Simulation summary

With r2SCAN+rVV10, we obtain for La6Ge2AsTe3 (C2/m) (remark: 99% if the elements aren't told apart) a percentage area of the main crystallographic form in the equilibrium habit of 66 %.